DFT results

C8H10MnN12 (space group P-1) by r2SCAN+rVV10 => unit-cell volume 309.4 Å³, number of formula units Z 1, volume per atom 9.980 Å³
Li2Mg3ZrO6 (space group C2/m) by HSE06 => unit-cell volume (Z = 2) 229.9 Å³